Computed values

crystal  space group  theory  total magnetic moment [μB per formula unit]
Sc2TiAuO  P4/mmm, tetragonal  r²SCAN  0.00
Th2Co9Ni8  R-3m, rhombohedral  r²SCAN  17.9
VFeGaC  P-3m1, trigonal  r²SCAN  0.00
NaO3  Imm2  r²SCAN  0.00